{"compound": "beta-Sr2CrO4", "space_group": "Pna21", "system": "(100) surface, ending in O over Sr (out of SrO) and SrO, from the bulk band edges", "method": "r²SCAN+U", "surface IP [eV]": 3.18}
{"compound": "orthorhombic AlLaBaO₄(0 1 0) surface", "space_group": "P2₁2₁2₁", "system": "outermost layer half a plane of La₂O₂, subsurface BaO, pattern: 1 of 2 that end so, from the bulk band edges", "method": "DFT-HSE06", "surface IP [eV]": 4.97}
{"compound": "stannite-type copper zinc germanium sulfide(1 1 0) surface", "system": "outermost layer half a plane of Cu₂S₂, subsurface ZnGeS₂, from the bulk band edges", "method": "DFT-r2SCAN", "surface IP [eV]": 5.52}
{"compound": "tetragonal ordered Cu₂Cd₀.₅Zn₀.₅SnS₄(1 0 2) surface", "space_group": "P4̄2m", "system": "outermost layer half a plane of S, subsurface Cu₂CdSnS₄, from the bulk band edges", "method": "DFT-HSE06", "surface IP [eV]": 5.97}
{"compound": "monoclinic Zn₄Cu₂Sr₉O₁₄(1 0 0) surface", "space_group": "C2/m", "system": "outermost layer O, subsurface SrO₂, from the bulk band edges", "method": "DFT-r2SCAN", "surface IP [eV]": 3.55}
{"compound": "orthorhombic SmCsSiS₄(0 1 1) surface", "space_group": "P2₁2₁2₁", "system": "outermost layer half a plane of S, subsurface half a plane of Sm, S, Si, half a plane of S and S, from the bulk band edges", "method": "r²SCAN+rVV10", "remark": "4f levels left out", "surface IP [eV]": 6.03}
{"compound": "trigonal VBaTeO₆(101̄1) surface", "space_group": "P3̄1c", "method": "DFT-r2SCAN", "surface IP [eV]": 4.88}
{"compound": "CsLiI2", "space_group": "P4/nmm", "system": "(100) surface, 11.0 Å film", "method": "rev-vdW-DF2", "surface IP [eV]": 5.62}
{"compound": "tetragonal CuO (cupric oxide)", "space_group": "P4₂/mmc", "system": "(1 1 2) surface, outermost layer CuO, subsurface CuO, from the bulk band edges", "method": "DFT-HSE06", "surface IP [eV]": 5.82, "measured": "CuO (monoclinic, C2/c): surface ionisation energy = 5.42 eV"}
{"compound": "hexagonal Cs₃B₆H₁₂Se₄Br(112̄0) surface", "space_group": "P6₃mc", "system": "outermost layer 2 H, subsurface Cs, from the bulk band edges", "method": "DFT-r2SCAN", "surface IP [eV]": 5.47}
{"compound": "orthorhombic yttrium orthoferrite(1 0 0) surface", "system": "outermost layer 2 O, subsurface Y, from the bulk band edges", "method": "DFT-HSE06", "surface IP [eV]": 6.88}
{"compound": "tetragonal CaWO₄ (calcium tungstate)", "space_group": "I4₁/amd", "system": "(1 1 0) surface, outermost layer 2 O, subsurface CaW, from the bulk band edges", "method": "DFT-r2SCAN", "surface IP [eV]": 8.24}
{"compound": "tetragonal ordered CdTe₀.₅S₀.₅(1 1 0) surface", "space_group": "I4̄2d", "system": "outermost layer Cd, subsurface TeS, from the bulk band edges", "method": "r²SCAN+rVV10", "surface IP [eV]": 5.78}
{"compound": "scheelite-type yttrium orthovanadate(1 1 2) surface", "space_group": "I4₁/a", "system": "outermost layer O, subsurface O, from the bulk band edges", "method": "DFT-r2SCAN", "surface IP [eV]": 7.61}
{"compound": "CsNa5Bi2", "space_group": "P3m1", "system": "(11-20) surface, 5.4 Å film", "method": "DFT-HSE06", "surface IP [eV]": 2.63}
{"compound": "SrCaCo(PO4)2", "space_group": "P-1", "system": "(010) surface, ending in O over O (out of PO), half a plane of O, P (out of PO) and Co, from the bulk band edges", "method": "r²SCAN+U", "surface IP [eV]": 6.88}
{"compound": "tetragonal ordered In₀.₄Ga₀.₆P(1 0 0) surface", "space_group": "I4̄m2", "system": "d_slab = 4.0 Å", "method": "HSEsol+SOC", "surface IP [eV]": 5.79}
{"compound": "rhombohedral WTeO₆(101̄1) surface", "space_group": "R3̄", "system": "outermost layer half a plane of Te, subsurface O, from the bulk band edges", "method": "DFT-HSE06", "surface IP [eV]": 8.06}
{"compound": "monoclinic SnHf₃O₈(0 0 1) surface", "space_group": "P2", "system": "outermost layer 2 O, subsurface HfSn, from the bulk band edges", "method": "DFT-HSE06", "surface IP [eV]": 8.38}
{"compound": "jeppeite (K2Ti6O13)", "space_group": "C2/m", "system": "(010) surface, ending in K2Ti6O13 over K2Ti6O13, from the bulk band edges", "method": "DFT-HSE06", "surface IP [eV]": 7.19}
{"compound": "rhombohedral AlCrF₆(112̄0) surface", "space_group": "R3̄", "system": "d_slab = 12.4 Å", "method": "r²SCAN+rVV10", "surface IP [eV]": 8.45}
{"compound": "Na3Y(CO3)3", "space_group": "Ama2", "system": "(010) surface, ending in O over O and NaCO, from the bulk band edges", "method": "DFT-HSE06", "surface IP [eV]": 7.32}
{"compound": "Se2O5", "space_group": "P21/c", "system": "(001) surface, ending in O over O and Se, from the bulk band edges", "method": "DFT-HSE06", "surface IP [eV]": 9.01}
{"compound": "monoclinic OsPr₂NaO₆(0 0 1) surface", "space_group": "P2₁/c", "system": "outermost layer half a plane of Pr, subsurface O, from the bulk band edges", "method": "DFT-r2SCAN", "remark": "4f levels left out", "surface IP [eV]": 2.80}